First-principles data

Q: What does GFN1-xTB (tight binding) give for Pb4SSeTe2 (No. 74)?
A: The volume of the conventional unit cell is 868.1 Å³ and the number of formula units Z is 4.

Q: What does PBE0 give for α-NaFeO2 (R-3m)?
A: The cell volume V (hexagonal axes, Z = 3) is 127.0 Å³ and the volume per atom is 10.58 Å³.

Q: What does DFT-r2SCAN give for In4N3P (No. 6)?
A: The unit cell volume is 142.6 Å³ and the number of formula units Z is 1.

Q: What does r2SCAN+rVV10 give for Ga2NaI3 (No. 139)?
A: The unit cell volume (Z = 2) is 407.5 Å³.

Q: What does PET-MAD-S 1.6+D3(BJ) (machine-learned potential) give for ordered In0.25Ga0.75S (No. 156)?
A: The cell volume V (16 atoms) is 360.0 Å³.

Q: What does r2SCAN+SOC give for HfZr2Al (I4/mmm)?
A: The volume of the unit cell is 167.3 Å³ and the number of formula units Z is 2.

Q: What does MS1 give for Sr2Au6In (Fm-3m)?
A: The unit cell volume (36 atoms) is 848.0 Å³ and the volume per atom is 23.56 Å³.

Q: What does DFT-r2SCAN give for Ca3AgGa2 (P4/mmm)?
A: The unit cell volume (Z = 1) is 147.3 Å³.

Q: What does DFT-PBE give for Ge (Ia-3)?
A: The cell volume V (16 atoms) is 351.6 Å³ and the volume per atom is 21.97 Å³.

Task: estimate the DFT-HSE06 result for Al2Ti (No. 181).
Answer: unit cell volume 150.6 Å³ and number of atoms in the cell 9

Task: estimate the DFT-r2SCAN result for Cu5SeS3 (R3m).
Answer: unit cell volume (hexagonal axes) 457.1 Å³ and number of formula units Z 3

Q: What does r2SCAN+rVV10 give for AuAsI (No. 63)?
A: The cell volume is 349.1 Å³ and the number of atoms in the cell is 12.

Task: estimate the DFT-r2SCAN result for IrCa4O6 (No. 167).
Answer: volume of the conventional unit cell (hexagonal axes) 839.5 Å³ and number of atoms in the cell 66

Q: What does MACE-MPA-0 (machine-learned potential) give for W2Si3C5 (P3m1)?
A: The unit cell volume (Z = 1) is 113.8 Å³.

Q: What does rVV10 give for Pb3Cl3IBr2 (No. 146)?
A: The cell volume (hexagonal axes, 27 atoms) is 926.6 Å³.

Q: What does PET-OMat-S (machine-learned potential) give for Sn4Ge7C5 (No. 6)?
A: The volume of the conventional unit cell (16 atoms) is 305.6 Å³.